MgSc₂Se₄ spinel; PET-MAD-S 1.6 (machine-learned potential); conventional cell volume (56 atoms): 1396 Å³
Ti2Pt2S3Se5 (Pm); rVV10; conventional cell volume: 257.6 Å³; number of formula units Z: 1
AlAu₂BaGa (P4/nmm, tetragonal); r2SCAN; conventional cell volume (Z = 2): 228.1 Å³
Al2O3 (Cc); r²SCAN+rVV10; conventional cell volume (20 atoms): 250.0 Å³